Computed values

Task: estimate the r²SCAN with spin–orbit coupling result for orthorhombic CaAg₂GeSe₄ (I222) (remark: The undoped crystal's own electrons and holes change the coefficient by 10 μV/K or more up to 10¹⁸ per cm³ at 300 K, up to 10¹⁹ at 600 K and up to 10¹⁹ at 900 K, and the second set's often at heavier doping and lower temperature too. Those values hang on the gap, and on giving electrons and holes the same relaxation time. r2SCAN usually makes a gap too narrow. HSE06 gives these bands a gap of 0.63 eV).
Answer: undoped electrical conductivity over relaxation time at 300 K 0.028 ×10¹⁸ per Ω m s, undoped electrical conductivity over relaxation time at 600 K 0.51 ×10¹⁸ per Ω m s and undoped electrical conductivity over relaxation time at 900 K 1.7 ×10¹⁸ per Ω m s

Task: estimate the HSE result for maricite-type NaMnPO₄.
Answer: calculated direct band gap 5.07 eV

Task: estimate the r²SCAN with HSE06 band edges result for the point defect V_Ga in tetragonal ordered In₀.₅Ga₀.₅N (I4̄2d) (μi fixed by the host's decomposition phases).
Answer: formation energy at the VBM for charge state +3 2.94 eV, formation energy at the VBM for charge state +2 3.85 eV, formation energy at the VBM for charge state +1 4.47 eV and formation energy at the VBM for charge state 0 5.96 eV

Q: What does r²SCAN give for rhombohedral InTa₆Cl₁₈ (R3̄)?
A: The In-site Vzz is -0.45 ×10²¹ V/m², the η of the EFG at In is 0.00, the absolute value of eQV_zz/h at the indium nucleus is 8.33 MHz, the highest nuclear quadrupole resonance frequency of indium is 1.39 MHz, the Ta-site Vzz is -13.0 ×10²¹ V/m² and the η of the EFG at Ta is 0.05.

Q: What does r²SCAN give for HfPdCuAl (P-6m2)?
A: The Pd-site Vzz is -4.61 ×10²¹ V/m², the η of the EFG at Pd is 0.00, the absolute value of eQV_zz/h at the palladium nucleus is 73.6 MHz, the highest nuclear quadrupole resonance frequency of palladium is 22.1 MHz, the Cu-site Vzz is 0.58 ×10²¹ V/m² and the η of the EFG at Cu is 0.00.

Q: What does r²SCAN with spin–orbit coupling give for orthorhombic TiCoP (Pnma) (remark: The undoped crystal's own electrons and holes change the coefficient by 10 μV/K or more up to 10²¹ per cm³ at 300 K, up to 10²¹ at 600 K and up to 10²¹ at 900 K, and the second set's often at heavier doping and lower temperature too. Those values, of which some even have their sign reversed, hang on the overlap, and on giving electrons and holes the same relaxation time. r2SCAN can close a real gap. HSE06 gives these bands no gap)?
A: The undoped electrical conductivity over relaxation time at 300 K is 22 ×10¹⁸ per Ω m s, the undoped electrical conductivity over relaxation time at 600 K is 30 ×10¹⁸ per Ω m s and the undoped electrical conductivity over relaxation time at 900 K is 37 ×10¹⁸ per Ω m s.

Q: What does r²SCAN give for tetragonal ZnSb₂(104) surface (P4₁2₁2)?
A: The γ_surf is 0.47 J/m².

Task: estimate the r²SCAN result for tetragonal SrCa₂Cu₂ (P4/mbm).
Answer: unscreened free-carrier plasma energy ħω_p 2.88 eV, minimum Drude plasma frequency over polarization directions 2.63 eV, energy of the lowest-lying plasmon 8.14 eV, plasmonic quality factor −ε1/ε2 at 633 nm 0.96, solar absorptance of an opaque sample 34 % and T_lum (film thickness 10 nm) 45 %

Q: What does r²SCAN give for monoclinic IrPt₂Ga₈ (C2/m)?
A: The stiffness coefficient c44 is 68.2 GPa, the stiffness coefficient c55 is 66.4 GPa, the stiffness coefficient c66 is 59.7 GPa, the stiffness coefficient c15 is 2.3 GPa, the stiffness coefficient c25 is 2.0 GPa and the stiffness coefficient c35 is 5.9 GPa.

Q: What does r²SCAN+rVV10 give for I4mm Pb2ZrTiO6(100) [perovskite (110)] on Pm-3m CsPbF3(110)?
A: The shortest interatomic distance across the interface is 2.09 Å.

Task: estimate the r²SCAN result for tetragonal Na₄PdPtH₄ (P4/mmm).
Answer: Pd 4d orbital occupancy per atom 9.6, Pd 4d-band center vs. EF (occupied states) -2.52 eV, Pt 5d orbital occupancy per atom 9.4, Pt 5d-band center vs. EF (occupied states) -2.37 eV, H 1s orbital occupancy per atom 1.4 and H 1s-band center vs. EF (occupied states) -4.78 eV

Q: What does r²SCAN shifted to the HSE06 gap give for hexagonal FrCa(CO₃)F (P6̄2m)?
A: The photon energy at which the direct absorption coefficient reaches 1 μm⁻¹ is 7.55 eV, the calculated absorption onset energy minus bandgap is 1.43 eV, the photon energy at which the direct absorption coefficient reaches 10 μm⁻¹ is 8.04 eV, the direct contribution to the absorption coefficient at 589 nm is 0.00 per μm and the ideal PCE at 0.5 μm absorber thickness (direct transitions only) is 0.0 %.

Task: estimate the r²SCAN result for hexagonal Ba₃SiO (P6₃/m).
Answer: magnetic moment 0.00 μB per atom

Task: estimate the r²SCAN+rVV10 result for Ca₂ZnN₂(110) (I4/mmm) on a GaSe(0001) (P6̄m2) substrate.
Answer: interfacial work of separation 0.363 J/m², shortest interatomic distance across the interface 3.18 Å and interface dipole barrier -0.224 eV

Task: estimate the r²SCAN result for monoclinic BaCuSi₂P₃ (P2₁/m).
Answer: isotropic average of the static dielectric tensor 15.4, mean polar phonon frequency 22 meV and average phonon energy 30 meV

Task: estimate the r²SCAN result for hexagonal HfTiCSb (P6₃mc).
Answer: Hf 5d partial density of states at the Fermi level per eV per Hf atom 0.51, Ti 3d partial density of states at the Fermi level per eV per Ti atom 0.96, C 2p partial density of states at the Fermi level per eV per C atom 0.089, Sb 5s partial density of states at the Fermi level per eV per Sb atom 0.025 and Sb 5p partial density of states at the Fermi level per eV per Sb atom 0.55

Q: What does r²SCAN+rVV10 give for triclinic BaAg₂GeSeS₃(11̄1) surface (P1) (2 S termination above BaAg₂Ge, from the bulk band edges)?
A: The surface EA is 3.97 eV.

Q: What does r²SCAN+rVV10 with HSE06 band edges give for a bilayer with PtSTe on top of HfSSe?
A: The CBO (PtSTe relative to HfSSe) is 0.909 eV.

Task: estimate the r²SCAN result for Hf2Ni3Zn (P4mm).
Answer: Zn-site Vzz -1.78 ×10²¹ V/m², η of the EFG at Zn 0.00, absolute value of eQV_zz/h at the zinc nucleus 5.25 MHz and highest nuclear quadrupole resonance frequency of zinc 1.57 MHz

Q: What does r²SCAN give for Pd3Pt3Ag2 (C2/m)?
A: The density of states at the Fermi energy is 1.19 per eV per atom.

Task: estimate the r²SCAN result for cubic InAlSn (F4̄3m).
Answer: plasma energy 3.81 eV, root-mean-square Fermi velocity 7.27 ×10⁵ m/s and interconnect figure of merit ρλ 30.0 ×10⁻¹⁶ Ω m²

Q: What does r²SCAN give for tetragonal FeON (I4/mmm) (remark: without LO-TO splitting)?
A: The ω_max(Γ) is 2040 cm-1.

Task: estimate the r²SCAN result for the Oᵢ–Ge_La center in A-La₂O₃ (remark: the host may rearrange around Ge_La–O_i(-3)).
Answer: transition level ε(-1/-3) measured from the VBM 3.01 eV

Task: estimate the r²SCAN with spin–orbit coupling result for valence-band holes in monoclinic Na₂ZnGeO₄ (Pc) (remark: The holes are so heavy that they may hop rather than move in bands, which the calculation assumes).
Answer: maximum S²σ/τ at 300 K 10 ×10¹⁰ W/(m K² s), maximum S²σ/τ at 600 K 12 ×10¹⁰ W/(m K² s) and maximum S²σ/τ at 900 K 12 ×10¹⁰ W/(m K² s)